First-principles data

HSE06 + SOC predicts that n-type carriers in indium phosphate (Pnma) has a Seebeck coefficient (1e+18 cm⁻³ doping, 600 K) of -469 μV/K, a Seebeck coefficient (1e+19 cm⁻³ doping, 600 K) of -274 μV/K and a Seebeck coefficient (1e+20 cm⁻³ doping, 600 K) of -107 μV/K.